| Compound | Space group | Functional | Result |
|---|---|---|---|
| Sc4GeTe4 | I4/m | r2SCAN | cell volume V (Z = 2) 491.6 Å³ |
| TlSe-type KInS2 | I4/mcm | PET-OMAD-S (machine-learned potential) | cell volume V 396.7 Å³; number of formula units Z 4 |
| Cd3SeTe2 | #44 | Stillinger-Weber (force field) | cell volume V (12 atoms) 381.2 Å³; volume per atom 31.76 Å³ |
| tetragonal TlInSe2 | I4/mcm | PBEsol | cell volume V (Z = 4) 431.5 Å³; volume per atom 26.97 Å³ |
| NaScF4 | #123 | MS-PBEl | cell volume V 72.59 Å³; number of atoms in the cell 6 |
| AlGaIn2N4 | #82 | r2SCANh | cell volume V 206.6 Å³; number of atoms in the cell 16 |
| PdRb2F6 | #225 | r2SCAN+rVV10 | cell volume V 595.1 Å³; number of formula units Z 4; volume per atom 16.53 Å³ |
| Co2TiGe | #123 | r2SCAN | cell volume V 49.23 Å³; number of atoms in the cell 4 |